Calculated properties

- Tl2SrInCl5 [Cmc21]: r²SCAN+rVV10 field gradient Vzz (Sr) 2.89 ×10²¹ V/m², field gradient's asymmetry (Sr) 0.39, quadrupole coupling size (Sr) 21.3 MHz, highest NQR line (Sr) 3.51 MHz, field gradient Vzz (In) -4.91 ×10²¹ V/m², field gradient's asymmetry (In) 0.80
- Y2Co3Si [R-3m]: DFT (r2SCAN) Curie temperature 457 K, mean field temperature 598 K, Curie Weiss temperature 598 K, magnon bandwidth 531 meV